First-principles data

- Ta-Nb-Mo-Pt compound TaNb$_{3}$Mo$_{3}$Pt (space group Pmmm): DFT-LDA (remark: doubtful: it includes the strain energy of another functional's geometry) excess enthalpy over a mechanical mixture of Pmmm Nb$_{4}$Mo$_{3}$Pt and Pmmm Ta$_{4}$Mo$_{3}$Pt -1.831 meV per atom